DFT results

## Hf7TiO16 [P1]
r²SCAN results
hole effective mass mh* at 6° from the (001) normal: 1.2 m₀
hole effective mass mh* at 28° from [010]: 2.9 m₀
hole band mass in a direction inclined at 29° to [100]: 6.3 m₀